Within r2SCAN+U, CaNiO4Y (space group I4mm) is found to have a reflectivity for light of wavelength 450 nm of 14 %, a reflectivity for light of wavelength 550 nm of 9 %, a reflectivity for light of wavelength 633 nm of 14 % and a reflectivity for light of wavelength 650 nm of 18 %.

LaPt2Zr2 (space group I4/mmm) was studied in r2SCAN, where its density of states at the Fermi level with spin-orbit coupling equals 0.68 per eV per atom and its cohesive energy E_c including the spin-orbit interaction equals 6.03 eV/atom.

Within HSE06, Hg8S6TeSe (space group Pm) is found to have a cell volume per atom of 27 Å3/atom.

Hf3PdPt2In2Al (space group Amm2) was studied in r2SCAN, where its C_abs/V of a small sphere in water (400–700 nm) equals 13 μm²/μm³ and its C_abs/V of a small sphere in water (700–1350 nm) equals 3.9 μm²/μm³.

Fe4NiO8Zn (space group R3m) was studied in HSE06, where its maximum absolute site-projected moment within Fe spheres equals 4.01 μB, its maximum absolute site-projected moment within Ni spheres equals 1.69 μB and its maximum absolute site-projected moment within O spheres equals 0.32 μB.

In experiments on FeMnO3 (bixbyite, Ia-3), the density is 5.032 g/cm³ (X-ray). FeMnO3 (space group Cc) was studied in r2SCAN+U, where its D_calc equals 5.16 g/cm³ and its signed distance to the hull of all other phases (positive above) equals 32 meV per atom.

Within r2SCAN, La3Mn4Sn4Sr (space group P4mm) is found to have a net spin moment of 0.0 μB/atom.

Within r2SCAN, the (001) facet of AlLa3Mg (space group Cmcm) (5.4 Å film) is found to have a density of states within about 0.2 eV of the Fermi energy of 1.007 states/eV per atom.

barium trifluoromethanesulfonate (space group C2/c) was studied in r2SCAN+rVV10, where its second-order elastic constant C11 equals 36.6 GPa, its second-order elastic constant C12 equals 6.2 GPa, its second-order elastic constant C13 equals 6.2 GPa, its second-order elastic constant C22 equals 40.3 GPa, its second-order elastic constant C23 equals 10.1 GPa and its second-order elastic constant C33 equals 36.1 GPa.

Within r2SCAN, boron impurity on the Si site at a graded Si(110)/SiO2 interface (0.8×10¹⁴ per cm²) (remark: a nearly equal site gives another shift; an idealized interface; this method failed its lab check) is found to have a dopant segregation energy (interface minus Si bulk) of -0.10 eV.

Within HSE06, Al3CuGe2Zr3 (space group P-62m) is found to have a density of states within about 0.4 eV of the Fermi energy of 0.257 states/eV per atom.

Within r2SCAN+U, LiCoBO3 (space group P-1) is found to have a convex hull distance ΔE_hull of 0.0 meV per atom and a D_calc of 3.55 g/cm³.

Within r2SCAN, CuF6GaIn (space group P312) is found to have a cell volume per atom of 14 Å3/atom.

MoTe8VW2 (space group P3m1) was studied in mBEEF (remark: doubtful: it includes the strain energy of another functional's geometry), where its heat of formation equals -0.2 eV/atom.

Within r2SCAN, CrRh2Ir5 (space group I4/mmm) is found to have a shortest Cr–Ir bond length of 2.68 Å, a closest Ir–Ir contact distance of 2.68 Å and a closest Rh–Rh contact distance of 2.69 Å.

K3LaO9Te2 (space group P63/mmc) was studied in r2SCAN, where its average electronic contribution to the dielectric constant equals 3.15.

Within EV93, potassium hexafluorotantalate(V) (space group R-3m) is found to have a m_h* (harmonic average over directions) of 3.729 m₀.

Within r2SCAN, Ga13Rh2 (space group P-1) is found to have a rhodium 4d density of states at the Fermi energy per eV per rhodium atom of 0.29, a gallium 4s density of states at the Fermi energy per eV per gallium atom of 0.060 and a gallium 4p density of states at the Fermi energy per eV per gallium atom of 0.15.

N-type carriers in rhombohedral neodymium aluminum oxide was studied in r2SCAN + spin-orbit coupling, where its maximum S²σ/τ at 300 K equals 8.5 ×10¹⁰ W/(m K² s), its maximum S²σ/τ at 600 K equals 23 ×10¹⁰ W/(m K² s) and its maximum S²σ/τ at 900 K equals 40 ×10¹⁰ W/(m K² s).

AsCa2NaRbSb (space group P4mm) was studied in r2SCAN, where its wavenumber of the lowest-lying optical phonon at the Brillouin zone centre (negative if imaginary) equals -31.49 1/cm, its relative permittivity ε_r (electronic contribution, averaged over directions) equals 5.937 and its isotropically averaged refractive index n(λ → ∞) equals 2.437.

Within r2SCAN with HSE06 band edges, Li on the Cd site (Li_Cd) in AsCd2Na3O6 (space group C2/m) (remark: further charges may be stable) is found to have an acceptor level (−/0) above E_v of 1.15 eV and an acceptor level (−/0) below E_c of 1.82 eV.

Cr2LaO8Y (space group I-4m2) was studied in r2SCAN + spin-orbit coupling, where its spin-only magnetisation equals 0.14 T.

Within r2SCAN, C3Ge2Si5 (space group I-4m2) (+0.8% biaxial strain in the (001) plane) is found to have a cell volume per atom of 14 Å3/atom.

a Fd-3m Mg2GeO4 (110)/Fm-3m Rb2Te (110) junction, fit 2 was studied in r2SCAN+rVV10, where its work of separation equals 1.29 J/m², its minimum distance across the interface d_min equals 2.64 Å and its interface dipole potential step ΔV equals 0.958 eV.